[RPBE] Ti2TaMo2 (#166), (11-20) surface: E_ads of CO (RPBE) = -2.105 eV
[RPBE] Tm2PdGe (#11), (100) surface: E_ads of CO (RPBE) = -1.06 eV
[RPBE] AgBi2Te4 (P-3m1), (0001) surface: E_ads of CO (RPBE) = -0.01 eV